Simulation summary

Task: estimate the hybrid DFT (HSE06) result for rhombohedral InCrF6 (R-3).
Answer: electronic dielectric constant 2.33, refractive index 1.53, refractive index anisotropy (Δn) 0.019, R (below E_g) 0.043 and α_e 7.67 Å³ per formula unit

Task: estimate the hybrid DFT (HSE06) result for tetragonal NbF4 (niobium tetrafluoride) (I4/mmm).
Answer: electronic dielectric constant 2.67, refractive index 1.63, refractive index anisotropy (Δn) 0.046, R (below E_g) 0.058 and α_e 5.59 Å³ per formula unit

Task: estimate the hybrid DFT (HSE06) result for NaZr2VF11 (C2/m).
Answer: electronic dielectric constant 2.20, refractive index 1.48, refractive index anisotropy (Δn) 0.013, R (below E_g) 0.038 and α_e 14.9 Å³ per formula unit

Q: What does hybrid DFT (HSE06) give for Ba2NbWO6 (Fm-3m)?
A: The electronic dielectric constant is 8.98, the refractive index is 3.00, the refractive index anisotropy (Δn) is 0.000, the R (below E_g) is 0.250 and the α_e is 24.1 Å³ per formula unit.

Task: estimate the DFT (r2SCAN) result for rhombohedral In3GaO6 (R-3).
Answer: electronic dielectric constant 4.23, ε_ionic 7.12, refractive index 2.06, refractive index anisotropy (Δn) 0.030, R (below E_g) 0.120 and α_e 15.1 Å³ per formula unit

Q: What does PBEsol+U give for cubic Cu2MgMn3O8 (P4332)?
A: The electronic dielectric constant is 8.47, the ε_ionic is 5.14, the refractive index is 2.91, the refractive index anisotropy (Δn) is 0.000, the R (below E_g) is 0.239 and the α_e is 24.5 Å³ per formula unit.

Q: What does DFT (r2SCAN) give for monoclinic K3La(PO4)2 (P21/m) (remark: has imaginary modes)?
A: The electronic dielectric constant is 2.74, the refractive index is 1.66, the refractive index anisotropy (Δn) is 0.045, the R (below E_g) is 0.061, the α_e is 17.9 Å³ per formula unit and the highest polar longitudinal optical phonon frequency is 1123 cm⁻¹.

Task: estimate the hybrid DFT (HSE06) result for tetragonal Ag2AuAsS4 (I-4).
Answer: electronic dielectric constant 8.05, refractive index 2.84, refractive index anisotropy (Δn) 0.100, R (below E_g) 0.229 and α_e 30.2 Å³ per formula unit

Q: What does DFT (r2SCAN) give for Sr3UO6 (P21/c)?
A: The electronic dielectric constant is 3.74, the ε_ionic is 11.3, the refractive index is 1.93, the refractive index anisotropy (Δn) is 0.032, the R (below E_g) is 0.101 and the α_e is 18.4 Å³ per formula unit.

Task: estimate the hybrid DFT (HSE06) result for triclinic Bi2MnInO6 (P1).
Answer: electronic dielectric constant 5.43, refractive index 2.33, refractive index anisotropy (Δn) 0.184, R (below E_g) 0.160 and α_e 19.4 Å³ per formula unit

Task: estimate the DFT (r2SCAN) result for orthorhombic Ca2AgGaF8 (Cmmm).
Answer: electronic dielectric constant 2.22, ε_ionic 5.48, refractive index 1.49, refractive index anisotropy (Δn) 0.034, R (below E_g) 0.039 and α_e 12.1 Å³ per formula unit

Q: What does r2SCAN and r2SCAN+rVV10 give for BOS (P1)?
A: The electronic dielectric constant is 4.05, the ε_ionic is 0.76, the refractive index is 2.01, the refractive index anisotropy (Δn) is 0.842, the R (below E_g) is 0.113 and the α_e is 5.30 Å³ per formula unit.

Q: What does DFT (r2SCAN) give for rhombohedral ScInSe2 (R-3m)?
A: The electronic dielectric constant is 10.48, the frequency of the lowest Γ-point optical mode is 42 cm⁻¹ and the highest phonon frequency at Γ with the non-analytical term correction is 291 cm⁻¹.

Task: estimate the r2SCAN+rVV10 shifted to the HSE06 gap result for monoclinic NaAuPaTe3 (P21/m).
Answer: electronic dielectric constant 9.81

Task: estimate the hybrid DFT (HSE06) result for monoclinic Na2RuO3 (C2/c).
Answer: electronic dielectric constant 4.74, refractive index 2.18, refractive index anisotropy (Δn) 0.581, R (below E_g) 0.137 and α_e 8.83 Å³ per formula unit

Task: estimate the hybrid DFT (HSE06) result for monoclinic Y7ScO12 (C2/c).
Answer: electronic dielectric constant 3.56, refractive index 1.89, refractive index anisotropy (Δn) 0.003, R (below E_g) 0.094 and α_e 31.9 Å³ per formula unit

Q: What does DFT (r2SCAN) give for monoclinic SrGe(PO4)2 (C2/c)?
A: The electronic dielectric constant is 2.79, the ε_ionic is 5.26, the refractive index is 1.67, the refractive index anisotropy (Δn) is 0.022, the R (below E_g) is 0.063 and the α_e is 13.1 Å³ per formula unit.

Q: What does DFT (r2SCAN) give for cubic Ca2NH (calcium nitride hydride) (Fd-3m)?
A: The electronic dielectric constant is 4.83, the ε_ionic is 10.8, the refractive index is 2.20, the refractive index anisotropy (Δn) is 0.000, the R (below E_g) is 0.140 and the α_e is 8.53 Å³ per formula unit.

Q: What does r2SCAN and r2SCAN+rVV10 give for ZnBeTe2 (Pmn21)?
A: The electronic dielectric constant is 7.38, the ε_ionic is 1.94, the refractive index is 2.72, the refractive index anisotropy (Δn) is 0.034, the R (below E_g) is 0.213 and the α_e is 16.3 Å³ per formula unit.

Q: What does hybrid DFT (HSE06) give for rhombohedral Ba2TeSe (R-3m)?
A: The electronic dielectric constant is 5.01, the refractive index is 2.24, the refractive index anisotropy (Δn) is 0.005, the R (below E_g) is 0.146 and the α_e is 21.6 Å³ per formula unit.

Task: estimate the r2SCAN and r2SCAN+rVV10 result for orthorhombic Sn(SCN)F (Pnma).
Answer: electronic dielectric constant 4.02, refractive index 2.00, refractive index anisotropy (Δn) 0.204, R (below E_g) 0.112, α_e 11.6 Å³ per formula unit and highest polar longitudinal optical phonon frequency 2176 cm⁻¹

Task: estimate the DFT (r2SCAN) result for monoclinic BaZrGe2O7 (C2).
Answer: electronic dielectric constant 3.54, ε_ionic 10.1, refractive index 1.88, refractive index anisotropy (Δn) 0.055, R (below E_g) 0.093 and α_e 17.5 Å³ per formula unit

Task: estimate the DFT (r2SCAN) result for La2AgGaS5 (Cmc21).
Answer: electronic dielectric constant 7.34, ε_ionic 11.5, refractive index 2.71, refractive index anisotropy (Δn) 0.070, R (below E_g) 0.212 and α_e 32.4 Å³ per formula unit

Q: What does DFT (r2SCAN) give for triclinic BaYMgNbO6 (P1)?
A: The electronic dielectric constant is 4.31, the ε_ionic is 16.2, the refractive index is 2.08, the refractive index anisotropy (Δn) is 0.053, the R (below E_g) is 0.122 and the α_e is 16.0 Å³ per formula unit.